First-principles data

## NbW (Amm2)
PET-OMAD-S (machine-learned potential) results
unit cell volume (Z = 6): 198.5 Å³

## NiPt (P-6m2)
PBEsol results
unit cell volume: 26.06 Å³
number of formula units Z: 1
volume per atom: 13.03 Å³

## Ca(OH)Cl (calcium hydroxychloride) (P63mc)
r2SCAN+rVV10 results
unit cell volume (8 atoms): 124.7 Å³

## TiMoNiSi3 (Amm2)
MACE-MPA-0 (machine-learned potential) results
unit cell volume: 162.1 Å³
number of formula units Z: 2
volume per atom: 13.51 Å³

## Ti3Mn2Fe (P4/mmm)
PBEsol results
unit cell volume (Z = 1): 75.82 Å³
volume per atom: 12.64 Å³

## SrMg2Ag4 (I4/mmm)
PET-OMat-S (machine-learned potential) results
unit cell volume: 306.6 Å³
number of formula units Z: 2

## RaCu (P63/mmc)
r2SCAN+rVV10 results
unit cell volume (Z = 4): 294.6 Å³

## ZrOTe (P4/nmm)
PET-MAD-S 1.6 (machine-learned potential) results
unit cell volume (Z = 2): 122.8 Å³

## Mo2O2Br7Cl (P1)
SevenNet-0+D3(BJ) (machine-learned potential) results
unit cell volume: 289.4 Å³
number of atoms in the cell: 12
volume per atom: 24.12 Å³

## Y2Se3 (yttrium(III) selenide) (Fddd)
r²SCAN results
unit cell volume (Z = 16): 2328 Å³

## Ba2SrNa (F-43m)
MACE-MPA-0 (machine-learned potential) results
unit cell volume: 900.8 Å³
number of atoms in the cell: 16

## YLuMg2P2O2 (P2/m)
r²SCAN results
unit cell volume: 277.0 Å³
number of atoms in the cell: 16

## MgCd2Sc6In3 (C2/m)
HSE06 results
unit cell volume: 534.4 Å³
number of formula units Z: 2
volume per atom: 22.26 Å³

## chalcopyrite lithium indium selenide
r²SCAN results
unit cell volume (16 atoms): 420.6 Å³

## In3PAsBi (Imm2)
r²SCAN results
unit cell volume: 366.7 Å³
number of formula units Z: 2

## HfPtSi (Pnma)
PBEsol results
unit cell volume (12 atoms): 189.0 Å³